[r²SCAN] LaAuCuGa2 (P4/nmm, no. 129): volume of the conventional unit cell = 194.4 Å³, number of atoms in the cell = 10
[PET-OMat-S (machine-learned potential)] Mg2Si (Fm-3m): unit cell volume (Z = 4) = 258.0 Å³
[r2SCAN+U] K4V7SbO20 (Pc, no. 7): conventional cell volume = 965.8 Å³, number of atoms in the cell = 64
[PBEsol] CsRbV2As4 (F-43m, no. 216): cell volume V = 1138 Å³, number of formula units Z = 4
[MS2] K2ScBO4 (F-43m, no. 216): cell volume (Z = 4) = 488.9 Å³
[r²SCAN] In7Ge3 (I4/mmm): cell volume (20 atoms) = 508.6 Å³
[r²SCAN] CaTiAs2 (R-3m, no. 166): unit-cell volume (hexagonal axes) = 253.9 Å³, number of atoms in the cell = 12
[r²SCAN] CsZr11Al3Sb2 (P4/mmm): cell volume (Z = 1) = 424.8 Å³
[r²SCAN] HfNbAs (P4/nmm): unit-cell volume = 107.9 Å³, number of formula units Z = 2, volume per atom = 17.98 Å³
[r2SCAN+D4] AgZr2Se4 (P-3m1, no. 164): unit cell volume = 360.1 Å³, number of atoms in the cell = 14
[PBEsol] Sn2ScTaO6 (P4/mmm, no. 123): cell volume V = 131.5 Å³, number of formula units Z = 1
[PET-OMAD-S (machine-learned potential)] ordered Ga0.25Al0.75As (P-3m1, no. 164): cell volume V (8 atoms) = 146.5 Å³
[r²SCAN] ordered CdSnAs0.5P1.5 (C2, no. 5): volume of the unit cell = 419.0 Å³, number of atoms in the cell = 16
[PET-OMat-S (machine-learned potential)] Ti4NiGaN2 (P-6m2, no. 187): unit cell volume = 100.3 Å³, number of formula units Z = 1
[SevenNet-0 (machine-learned potential)] ordered Zr0.25Ti0.75Si0.5Ge0.5 (Pm, no. 6): unit cell volume = 130.3 Å³, number of atoms in the cell = 8, volume per atom = 16.29 Å³
[r2SCAN+rVV10] Na2Pd3Ge (R-3m, no. 166): cell volume V (hexagonal axes, 18 atoms) = 309.2 Å³
[SevenNet-l3i5 (machine-learned potential)] NbTaCSi (R3m): unit cell volume (hexagonal axes) = 169.0 Å³, number of atoms in the cell = 12
[LDA] caesium hexafluoroosmate(V) (R-3m, no. 166): unit-cell volume (hexagonal axes) = 393.0 Å³, number of formula units Z = 3, volume per atom = 16.38 Å³
[LAK] Sc2O (P-3m1): volume of the conventional unit cell (Z = 1) = 48.31 Å³
[r²SCAN] CaMgTeSO8 (P3m1, no. 156): conventional cell volume (Z = 1) = 167.0 Å³
[PBE] cubic barium metatitanate: cell volume V = 65.04 Å³, number of formula units Z = 1
[r2SCANh] KAlBiH (P3m1, no. 156): cell volume V = 105.2 Å³, number of formula units Z = 1, volume per atom = 26.29 Å³
[PET-OMAD-S (machine-learned potential)] GST225 (Cm, no. 8): conventional cell volume (Z = 2) = 537.2 Å³, volume per atom = 29.85 Å³
[r²SCAN] La4RhCu3 (Pmm2): cell volume V = 197.9 Å³, number of atoms in the cell = 8, volume per atom = 24.74 Å³